## karrooite (MgTi₂O₅)
GGA-PBE results
volume of the unit cell: 372.7 Å³
number of atoms in the cell: 32
volume per atom: 11.65 Å³

## hexagonal LaGaAl in P6̄m2, no. 187
r2SCAN meta-GGA results
unit cell volume: 74.01 Å³
number of formula units Z: 1

## tetragonal TaAg₆Al₂ in I4/mmm, no. 139
r2SCAN meta-GGA results
unit-cell volume: 302.6 Å³
number of atoms in the cell: 18

## orthorhombic GaAl₂As₃ in Imm2, no. 44
PBE+D4 results
unit cell volume: 275.2 Å³
number of formula units Z: 2

## orthorhombic Y₂Ge₃N₄ in Pma2, no. 28
r2SCAN meta-GGA results
cell volume V (Z = 8): 1066 Å³

## monoclinic HfTaSb₂ in P2₁, no. 4
HSE06 hybrid DFT results
cell volume: 165.6 Å³
number of atoms in the cell: 8
volume per atom: 20.71 Å³

## trigonal SnC₅Si₂ in P3m1, no. 156
GFN1-xTB (tight binding) results
unit cell volume: 85.24 Å³
number of atoms in the cell: 8

## tetragonal RaBaSn₂O₆ in P4/mmm, no. 123
r2SCAN meta-GGA results
volume of the unit cell (10 atoms): 143.5 Å³
volume per atom: 14.35 Å³

## tetragonal Mg₂ZrCu₄Ge in P4/mmm, no. 123
SOGGA results
unit cell volume (8 atoms): 119.6 Å³

## Pb5Si7 in P3m1
PET-OMAD-S (machine-learned potential) results
remark: doubtful: it relaxed to a cell whose proportions differ from the given one's by over 8%
cell volume V (Z = 1): 328.4 Å³
volume per atom: 27.36 Å³

## tetragonal Co₂ZrO₄ in I4₁/a, no. 88
r2SCAN meta-GGA results
unit cell volume (28 atoms): 291.8 Å³
volume per atom: 10.42 Å³

## LaGe in Pnma
r2SCAN meta-GGA results
unit cell volume: 216.1 Å³
number of formula units Z: 4